Calculations on Ag2AlBTe2Se2 [C2] with DFT (LDA) (remark: doubtful: it includes the strain energy of another functional's geometry) yield an energy of mixing ΔE_mix (reference states: Ag2AlBSe4 and Ag2AlBTe4, both in space group I-4) of 14.93 meV atom⁻¹.